| compound | space group | method | enthalpy of formation [eV per atom] |
|---|---|---|---|
| PbHfS3 | Pnma | r²SCAN+rVV10 | -1.37 |
| Ta3NbW2Cu2 | Pmm2, no. 25 | PET-OMat-S (machine-learned potential) | 0.04 |